DFT results

We ran r²SCAN on chalcopyrite CuBS2 and found that its equilibrium volume at 300 K is 14.24 Å^3/atom, its crystal density (300 K) is 4.04 g/cm³, its static bulk modulus is 123 GPa, its bulk modulus (0 K) is 119 GPa, its bulk modulus (300 K) is 117 GPa and its C_p(300 K) is 79.2 J/(mol K).
When amorphous Ge37Se63 is calculated with r2SCAN+rVV10 (remark: a learned potential made the glass), the phonon contribution to the entropy at 300 K is 4.76 k_B per atom and the ZPVE is 28.1 meV atom⁻¹.